First-principles data

At the DFT-PBEsol level, SiGe5P8 in Pm shows a unit-cell volume of 310.6 Å³ and a number of formula units Z of 1.
At the SevenNet-l3i5 (machine-learned potential) level, YAlO3 in R32 shows a unit-cell volume (hexagonal axes, 30 atoms) of 350.2 Å³.
According to r²SCAN+rVV10, magnesium zinc tin oxide (Mg2ZnSn5O8) in Pmm2 has a unit-cell volume of 262.8 Å³, a number of formula units Z of 1 and a volume per atom of 16.43 Å³.
At the DFT-PBEsol level, lithium lanthanum nickel silicide (LiLaNiSi) in F-43m shows a unit-cell volume of 264.7 Å³, a number of atoms in the cell of 16 and a volume per atom of 16.54 Å³.
According to DFT-r2SCAN, TlSrHfTaO6 in P4/nmm has a unit-cell volume (20 atoms) of 270.8 Å³ and a volume per atom of 13.54 Å³.
At the SevenNet-l3i5 (machine-learned potential) level, molybdenum cobalt boride (MoCoB2) in Pnma shows a unit-cell volume of 148.1 Å³, a number of atoms in the cell of 16 and a volume per atom of 9.254 Å³.
According to PBE+D3(BJ), ordered Hf0.5Zr0.5O2 in C2/m has a unit-cell volume (12 atoms) of 168.2 Å³.
According to DFT-PBEsol, Au2Sn3Pb in Pn-3m has a unit-cell volume (Z = 2) of 305.5 Å³ and a volume per atom of 25.46 Å³.
According to DFT-PBEsol, intermetallic Pd7Co in Fm-3m has a unit-cell volume (Z = 4) of 454.0 Å³.
According to DFT-r2SCAN, intermetallic Mo16Ni31Rh in Fmm2 has a unit-cell volume of 2323 Å³, a number of formula units Z of 4 and a volume per atom of 12.10 Å³.
At the DFT-r2SCAN level, magnesium hafnium boride (MgHf3B8) in Pmmm shows a unit-cell volume (12 atoms) of 118.0 Å³.
According to PET-OMat-S (machine-learned potential), WC-type TaC has a unit-cell volume of 23.23 Å³, a number of atoms in the cell of 2 and a volume per atom of 11.61 Å³.
At the MACE-MPA-0 (machine-learned potential) level, tantalum cobalt nickel silicide (Ta3CoNi2Si3) in P3m1 shows a unit-cell volume of 136.1 Å³ and a number of formula units Z of 1.
According to PET-OMat-S (machine-learned potential), intermetallic Ag4Ru5 in I4/mmm has a unit-cell volume (18 atoms) of 278.7 Å³.
At the SevenNet-l3i5 (machine-learned potential) level, intermetallic PdNi in Fd-3m shows a unit-cell volume of 429.9 Å³ and a number of formula units Z of 16.
According to DFT-PBEsol, CrB-type CaSi has a unit-cell volume of 184.6 Å³, a number of atoms in the cell of 8 and a volume per atom of 23.07 Å³.
According to DFT-r2SCAN, cesium silver gallium fluoride (Cs2AgGaF6) in Fm-3m has a unit-cell volume (40 atoms) of 680.0 Å³.
According to r²SCAN+U, Li4MnTiO6 in C2 has a unit-cell volume of 205.0 Å³ and a number of formula units Z of 2.
At the DFT-r2SCAN level, MnFe2Ni in P4/mmm (remark: doubtful) shows a unit-cell volume of 48.65 Å³ and a number of atoms in the cell of 4.
According to DFT-PBEsol, Ge in I4/mmm has a unit-cell volume (8 atoms) of 193.6 Å³.
At the r²SCAN-L level, niobium germanide (Nb2Ge) in P-62m shows a unit-cell volume (9 atoms) of 154.7 Å³.
At the MS2 level, OsSe2 in Pa-3 shows a unit-cell volume (Z = 4) of 209.0 Å³.
According to DFT-PBEsol, copper rhodium oxide (CuRh2O4) in Fd-3m has a unit-cell volume of 608.8 Å³, a number of atoms in the cell of 56 and a volume per atom of 10.87 Å³.
According to r²SCANh, β-BeI2 has a unit-cell volume (96 atoms) of 3419 Å³ and a volume per atom of 35.61 Å³.
At the r²SCAN+rVV10 level, Ba6Mn5O16 in Cmce shows a unit-cell volume (108 atoms) of 1477 Å³ and a volume per atom of 13.68 Å³.
At the DFT-r2SCAN level, intermetallic Sr6MgAl2 in Immm shows a unit-cell volume (36 atoms) of 1491 Å³ and a volume per atom of 41.42 Å³.
At the PET-OMat-S (machine-learned potential) level, intermetallic TaMo5 in Cmmm shows a unit-cell volume (Z = 2) of 193.7 Å³.
According to Stillinger-Weber (force field), ordered ZnSe0.5Te0.5 in P-4m2 has a unit-cell volume (4 atoms) of 102.6 Å³.
At the r²SCAN+rVV10 level, GaPbIO6 in P312 shows a unit-cell volume of 123.5 Å³, a number of formula units Z of 1 and a volume per atom of 13.72 Å³.
According to DFT-r2SCAN, yttrium indium aluminum nitride (YIn2AlN4) in C2/m has a unit-cell volume (Z = 2) of 194.5 Å³.
According to PET-OMAD-S (machine-learned potential), zirconium titanium tin silicide (ZrTi6Sn2Si2) in R3m has a unit-cell volume (hexagonal axes, 33 atoms) of 565.6 Å³.
According to DFT-PBE, intermetallic ScPdPtGa in F-43m has a unit-cell volume (16 atoms) of 261.9 Å³ and a volume per atom of 16.37 Å³.